Simulation summary

At the GGA-PBE level, GeSiCSn in R3m shows a unit cell volume (hexagonal axes) of 228.3 Å³ and a number of atoms in the cell of 12.
According to GGA-PBEsol, RuAl2 in I4/mmm has a volume of the conventional unit cell of 82.41 Å³ and a number of atoms in the cell of 6.